formula	space group	method	result
ScAsTe	Pnma, No. 62	r2SCAN+rVV10	cell volume (12 atoms) 266.8 Å³
Ga3NP2	Pmm2	r²SCAN	cell volume V 203.1 Å³; number of formula units Z 2; volume per atom 16.92 Å³